Simulation summary

| Crystal | Symmetry | Case | Theory | Remark | Result | observed |
|---|---|---|---|---|---|---|
| BiMn$_3$O$_8$ | P4$_3$32 | - | r2SCAN+U | - | elastic constant (C11) 149 GPa; elastic constant (C12) 71.2 GPa; elastic constant (C44) 79.7 GPa | - |
| In$_4$La$_5$Mg$_4$ | I4/m | - | DFT (r2SCAN) | - | electrons per atom (filled shells, In 5p) 2.8; band centre from the Fermi level (filled shells, In 5p) -1.45 eV | - |
| AlFO | Pnma | for T = 300 K | DFT (r2SCAN) | - | median free path (heat carriers) 20 nm; median speed (heat carriers) 4.0 km/s; median lifetime (heat carriers) 4.9 ps | - |
| Sr3Zn3Ga | C2/m | - | DFT (r2SCAN) | - | states at the Fermi level 0.65 per eV per atom | - |
| B$_4$HfY | P6/mmm | - | DFT (PBEsol) | doubtful: two programs disagree under PBEsol | resistivity from phonons at 300 K (along c) 9.910 μΩ cm | - |
| GaS on Sb2Te2Se | - | - | r2SCAN+rVV10 with HSE06 band edges | this method failed a lab check: barrier for holes | hole barrier from the lower sheet into the upper 1.614 eV | - |
| C$_{24}$H$_{30}$N$_6$O$_6$S$_2$ | P$\bar{1}$ | - | r2SCAN+rVV10 | - | energy above hull 135 meV/atom; cohesive energy 4.81 eV/atom; density 1.48 g/cm³ | - |
| AuBiO$_2$ | P2$_1$/m | - | DFT (r2SCAN) | - | energy of formation -0.82 eV/atom | - |
| D03-ordered AlFe$_3$ | - | (001)-plane biaxial strain: -1% | DFT (PBEsol) | - | density of states within about 0.2 eV of the Fermi level 0.912 states/eV per atom; mean Fermi velocity 2.334 10⁵ m/s; spin polarisation near the Fermi level -29.36 %; largest spin moment on one atom 2.339 μB; energy relative to the unstrained cell 1.017 meV/atom; mean in-plane stress, positive in tension -1.463 GPa | unstrained AlFe3 (Fm-3m): ordered moment = 2.14 μB (for Fe, Fe I site) |
| AlC$_3$NSi$_3$ | Pmn2$_1$ | - | derived from a search for surface states (r2SCAN) | may differ on a face or cut of like energy | share of the crystal's semilocal gap that the face keeps 100 % | - |
| HfO$_2$ | Pca2$_1$ | point defect V$_\text{O}$, Wyckoff position 4a (0.13, 0.43, 0.36) | r2SCAN with HSE06 band edges | further charges may be stable | unpaired electrons (charge +2) 0.00; unpaired electrons (charge +1) 1; unpaired electrons (charge 0) 0.00 | - |
| Ba$_6$O$_8$Zr | Fm$\bar{3}$m | - | DD-r2SCANH with spin-orbit coupling | - | excess of the least direct gap over the band gap by DD-r2SCANH 0.00 eV | - |
| P$_2$SiTi | Pm | - | DFT (PBEsol) | - | density 3.927 g/cm³; mean distance to the nearest neighbour 2.329 Å; lattice constant a 3.484 Å; lattice constant b 3.503 Å; lattice constant c 5.075 Å; β of the conventional cell 109.7 ° | - |
| As$_3$Ga$_4$Sb | P$\bar{4}$m2 | - | r2SCAN+SOC | - | energy of formation -0.38 eV/atom | - |
| Ag$_2$AlLa$_5$ | I4/mcm | - | DFT (r2SCAN) | - | net moment 0.10 μB/atom | - |
| Sc4RhCu2Al | R-3m | - | DFT (r2SCAN) | - | states at the Fermi level per eV per atom of its element (Sc 3d) 0.76; states at the Fermi level per eV per atom of its element (Rh 4d) 0.18; states at the Fermi level per eV per atom of its element (Cu 3d) 0.11; states at the Fermi level per eV per atom of its element (Al 3p) 0.27 | - |